DFT results

Crystal & Symmetry & Theory & Result \\
\hline
LiVPd2 & P4/mmm & DFT-PBEsol & cell volume V (Z = 1) 53.74 Å³ \\
Hg$_3$Bi$_2$S$_2$Cl$_8$ & C2/m & DFT-PBE & volume of the unit cell (30 atoms) 857.1 Å³; volume per atom 28.57 Å³ \\